Simulation summary

| Crystal | Symmetry | Case | Functional | Result |
|---|---|---|---|---|
| tetradymite-type Sb2Te2Se | R-3m | interstitial H, in the growth that favours it most | r²SCAN+rVV10 with HSE06 band edges | ΔHf (EF = E_VBM + Eg/2) 1.74 eV |
| TaCu2 | Cmcm | - | PBEsol | electronic DOS in a window of about ±0.2 eV centered on the Fermi energy 0.717 states/eV per atom |
| Mn₂Zr₃S₈ | C2/m | - | r2SCAN | magnetic moment 0.00 μB per atom |
| Pt₂CuAg | R3̄m | - | r2SCAN | principal component of the electric field gradient at the copper site -2.74 ×10²¹ V/m²; asymmetry parameter of the electric field gradient at Cu 0.00; size of the Cu NMR quadrupolar coupling CQ 14.6 MHz; highest pure quadrupole resonance frequency of copper 7.29 MHz; principal component of the electric field gradient at the silver site -4.45 ×10²¹ V/m²; asymmetry parameter of the electric field gradient at Ag 0.00 |